At the r2SCAN level, LaCuSb (space group P6̄m2) shows a spectral position of the reflectivity minimum of 520 nm and a reflectance at the dip of 36 %.

At the r2SCAN level, Ti₄AuSiC₂ (space group P6̄m2) shows a spectral position of the reflectivity minimum of 400 nm and a reflectance at the dip of 43 %.